AlGaN$_{2}$ (space group Pmc2$_{1}$) | a calculation of effective masses (r²SCAN on HSE06's structure, without spin-orbit coupling) | splitting between the top two valence bands at the VBM: 0.02 eV